crystal, symmetry, theory, remark, total magnetic moment [μB per formula unit]
NaGeO(AsO4), "Pna2_1, No. 33", r²SCAN, -, 0.00
Pt3Ge, "I4/mcm, No. 140", r²SCAN, -, 0.00
Fe2Se3S, "Pm, No. 6", r2SCAN+rVV10, -, 0.00
AgScS2, Cmmm, r²SCAN, -, 0.00
Cs2KGdI6, "Fm-3m, No. 225", r2SCAN+rVV10, -, 7.0
K2ZnO2, "I4/mmm, No. 139", GGA-PBE, -, 0.00
Li2NiW2O8, "P-1, No. 2", GGA-PBE, -, 0.00
low-temperature tetragonal La2CoO4, -, r2SCAN+U, -, 0.00
CoAu2Ga2, "P3m1, No. 156", GGA-PBEsol, another spin order may be lower, 0.77
Sn3Ge5, Pmn21, r²SCAN, -, 0.00
Li4Mn3CoO8, "P2, No. 3", r²SCAN, another spin order may be lower, 4.0
CsCuUTeSe2, "Cmcm, No. 63", r2SCAN+rVV10, -, 0.00
LiNdTi2O6, "Pmc2_1, No. 26", r²SCAN, 4f moments left out, 0.00
Na3CoSn3S8, "R-3m, No. 166", r²SCAN, -, 0.00
Li2Si2Se5, "P2_1, No. 4", r2SCAN+rVV10, -, 0.00
VCo2Sn, Fm-3m, GGA-PBEsol, doubtful: the smearing may have much effect on the result, 2.94
Na3In2As3, "Pmmn, No. 59", r²SCAN, -, 0.00
CaMn2Bi2, "P2_1/m, No. 11", r²SCAN, -, 0.00
Mn2SnF6, C2/m, r2SCAN+U, -, 0.00
HfVS2Te2, P-6m2, r2SCAN+rVV10+SOC, another spin order may be lower, 1.02
GaSiSbTe, "P-6m2, No. 187", vdW-DF3-opt2, -, 0.00